Computed values

* ZrNbCN in P4/mmm: DFT-PBEsol cell volume (Z = 1) 45.72 Å³
* tetragonal CaMnTi2O6 in P42mc: r²SCAN+U cell volume 432.0 Å³, number of atoms in the cell 40